| Compound | Space group | Case | experimental value | Functional | Remark | Result |
|---|---|---|---|---|---|---|
| C6H9ClCuN2O4 | P-1 | - | - | r2SCAN+rVV10 | - | stiffness matrix element C24 -12.6 GPa; stiffness matrix element C25 5.9 GPa; stiffness matrix element C26 7.6 GPa; stiffness matrix element C34 -5.6 GPa; stiffness matrix element C35 6.1 GPa; stiffness matrix element C36 -1.8 GPa |
| W2AlB2 | P4/mbm | - | - | r2SCAN | - | absorption cross section per unit volume of a small sphere in water from 400 to 700 nm 7.1 μm²/μm³; absorption cross section per unit volume of a small sphere in water from 700 to 1350 nm 5.0 μm²/μm³ |
| CdFe2S4 | P-3m1 | - | - | r2SCAN | - | formation enthalpy -0.52 eV per atom |
| CdSnAsSb | R3m | - | - | PET-OMat-S (machine-learned potential) | - | formation enthalpy -0.06 eV per atom |
| Sc2B3C | Pmm2 | - | - | r2SCAN | - | Sc 3d PDOS at E_F (states/eV/Sc atom) 0.47; B 2p PDOS at E_F (states/eV/B atom) 0.078; C 2p PDOS at E_F (states/eV/C atom) 0.058 |
| MgCo4Zn3 | P4/mmm | - | - | PBEsol | doubtful: it relaxed to a cell whose proportions differ from the given one's by over 8% | magnetic moment per atom 0.55 Bohr magnetons per atom |
| Au3NbSe4 | P-43m | - | - | r2SCAN+rVV10 shifted to the HSE06 gap | - | n(0) 2.88; electronic contribution to the dielectric constant 8.32; refractive index at 589 nm 3.38; direct-transition absorption onset at α = 1 × 10⁴ cm⁻¹ 1.84 eV; theoretical excess of the optical onset over the energy gap 0.51 eV; direct-transition absorption onset at α = 10 × 10⁴ cm⁻¹ 2.48 eV |
| cubic cesium cadmium trichloride | Pm-3m | conduction-band electrons | - | r2SCAN+SOC | - | S (900 K, doping 1e+18 cm⁻³) -471 μV K⁻¹; S (900 K, doping 1e+19 cm⁻³) -277 μV K⁻¹; S (900 K, doping 1e+20 cm⁻³) -110 μV K⁻¹ |
| Rb2KBP2 | C2/c | - | - | r2SCAN+rVV10 | - | zz component of the Rb electric-field-gradient tensor in its principal axis system 3.50 ×10²¹ V/m²; EFG asymmetry (Rb) 0.52; Rb quadrupolar coupling constant C_Q (absolute value) 11.3 MHz; highest NQR transition frequency for Rb 5.90 MHz; zz component of the K electric-field-gradient tensor in its principal axis system -1.24 ×10²¹ V/m²; EFG asymmetry (K) 0.83 |
| LaBeH5 | Imm2 | - | - | r2SCAN | - | average La Bader charge 1.88 e; average Be Bader charge 1.64 e; average H Bader charge -0.70 e |
| SrAcZn2 | Fm-3m | - | - | r2SCAN | - | interband imaginary permittivity ε″ at 0.5 eV 36; interband imaginary permittivity ε″ at 0.75 eV 48; interband imaginary permittivity ε″ at 1 eV 35; interband imaginary permittivity ε″ at 1.25 eV 24; interband imaginary permittivity ε″ at 1.5 eV 20; interband imaginary permittivity ε″ at 2 eV 20 |
| γ-glycine (C2H5NO2) | P3_1 | pressurized to 1 GPa | - | r2SCAN+D3(BJ) | - | electron effective mass 2.09 mₑ |
| film of cubic Ge(110) on cubic TiCoSb(110) | - | - | - | r2SCAN+rVV10 with HSE06 band edges | - | valence band offset of the film with respect to the substrate 0.388 eV; conduction band offset of the film with respect to the substrate -0.341 eV |
| TiCoIrGa | F-43m | - | - | r2SCAN | - | optical reflectivity R at 450 nm 52 %; optical reflectivity R at 550 nm 47 %; optical reflectivity R at 633 nm 44 %; optical reflectivity R at 650 nm 44 % |
| C13H13NO2S | P2_1 | - | - | r2SCAN+rVV10 | - | E above hull 223 meV/atom; cohesive energy 4.92 eV per atom; mass per unit volume 1.45 g/cc |
| YAG (Y3Al5O12) | Ia-3d | Ta on Al's site, site 16a at 0 0 0 | - | HSE06 | - | FWHM at room temperature of the luminescence from hole capture by a centre of charge +1 0.76 eV |
| AgInSe0.208S1.792 | I-42d | random solid solution | - | r2SCAN+rVV10 | - | volume 24.6 Å³ per atom |
| Cu2HgGeSeS2Te | Cm | on the lattice of Cu2HgSiSeS2Te | - | r2SCAN | - | theoretical lowest direct bandgap 0.225 eV |
| Li2Ta2SeTe3 | P3m1 | pressurized to 1 GPa | - | PBEsol | - | harmonic average of the effective mass of holes over crystal directions 0.808 mₑ |
| Sc2MgNb | Cmmm | - | - | r2SCAN | - | zz component of the Sc electric-field-gradient tensor in its principal axis system -1.90 ×10²¹ V/m²; EFG asymmetry (Sc) 0.91; Sc quadrupolar coupling constant C_Q (absolute value) 10.1 MHz; highest NQR transition frequency for Sc 1.98 MHz; zz component of the Mg electric-field-gradient tensor in its principal axis system -1.49 ×10²¹ V/m²; EFG asymmetry (Mg) 0.41 |
| Ag2CrF6 | P-1 | - | - | r2SCAN+U | - | average vibrational frequency of the silver atoms 90 cm-1; average vibrational frequency of the chromium atoms 359 cm-1; average vibrational frequency of the fluorine atoms 266 cm-1 |
| Ir(111) on ZrO2(101) (tetragonal zirconia structure) | - | - | - | r2SCAN+rVV10 | this method failed a lab check: a work of adhesion's change between two substrates | work of separation 1.47 J/m²; min(W_sep, 2γ_metal) 1.47 J/m²; contact angle θ 120 degrees |
| CaPtZn | Pnma | - | - | r2SCAN | - | formation enthalpy -0.86 eV per atom |
| (010) BiScO4 surface | P2/c | outermost layer 2 O, subsurface Bi, from the bulk band edges | - | r2SCAN | - | conduction band minimum below the vacuum level 5.93 eV |
| Ti2Pd | Cmcm | - | - | r2SCAN | - | average QTAIM atomic volume of Ti 14.0 Å^3; average QTAIM atomic volume of Pd 20.4 Å^3 |
| Pb2SmAl3O8 | Pn-3m | Tl on Pb's site | - | r2SCAN with HSE06 band edges | further charges may be stable; The perfect crystal gains by a distortion that a defect or a carrier set off in another calculation, so it is probably unstable at 0 K, and these numbers are for the undistorted form | ZPL energy for electron capture by the 0 charge state 2.87 eV; Franck-Condon shift d_FC for capture of an electron by a center of charge 0 1.29 eV; average vibrational quantum for electron capture by a centre of charge 0 43 meV; lower bound on the Huang–Rhys factor S for electron capture in charge state 0 30.2; classical NMP barrier (e⁻ capture, initial charge state 0) 0.49 eV; vertical emission energy for radiative electron capture by the 0 state 1.58 eV |
| AgCuGa2Se4 | I-4 | Se-site vacancy, in the growth regime where the defect forms most readily | - | r2SCAN with HSE06 band edges | - | formation energy with the Fermi level at midgap 1.55 eV |
| OsRuFe2P8 | C2/m | +2% [001] uniaxial strain | - | r2SCAN | - | min. optical phonon freq. at Γ (imag. as negative) 123.7 cm-1 |
| MoRu3 | P6_3/mmc | - | - | PBEsol with the coupling to phonons | - | electronic specific heat coefficient γ 15.62 mJ/(mol K²) |
| half-Heusler TiPdSn | F-43m | - | - | HSE06 | - | min. optical phonon freq. at Γ (imag. as negative) 196.3 cm-1 |
| Na3NdBi2S6 | C2/m | - | - | r2SCAN | 4f levels left out | E above hull 0.0 meV/atom; mass per unit volume 4.73 g/cc; formation energy with SOC -1.230 eV per atom |
| A-type dysprosium(III) oxide | - | - | Dy2O3 (Mn2O3 type, Ia-3): Debye temperature = 377.9 K (polycrystal, 298 K, from elastic constants) | r2SCAN | - | phonon cutoff frequency 631 cm-1; highest long-wavelength LO phonon frequency ω_LO 631 cm-1; first moment of the normalized phonon density of states 302 cm-1; T_D derived from the average phonon frequency 580 K; largest phonon band gap 0 cm-1; zero-point energy correction 56.2 meV/atom |